First-principles data

Task: estimate the r²SCAN result for the thorium ruthenium silicide ThRuSi3 (I4mm).
Answer: ⟨v_F²⟩^(1/2) 0.54 ×10⁶ m/s, ω_log 21 meV, Allen–Dynes root-mean-square phonon frequency ω2 26 meV, λ⟨ω²⟩ 260 meV², phonon energy at 50% of the integrated e-ph coupling strength λ 19 meV and highest phonon energy ħω_max 53 meV

Q: What does r²SCAN give for PrSi (Pnma)?
A: The ⟨v_F²⟩^(1/2) is 0.39 ×10⁶ m/s, the ω_log is 16 meV, the Allen–Dynes root-mean-square phonon frequency ω2 is 21 meV, the λ⟨ω²⟩ is 170 meV², the phonon energy at 50% of the integrated e-ph coupling strength λ is 14 meV and the highest phonon energy ħω_max is 39 meV.

Task: estimate the r²SCAN result for δ-AuSn (P63/mmc).
Answer: ⟨v_F²⟩^(1/2) 1.23 ×10⁶ m/s, ω_log 6.7 meV, Allen–Dynes root-mean-square phonon frequency ω2 8.8 meV, λ⟨ω²⟩ 42 meV², phonon energy at 50% of the integrated e-ph coupling strength λ 5.6 meV and highest phonon energy ħω_max 21 meV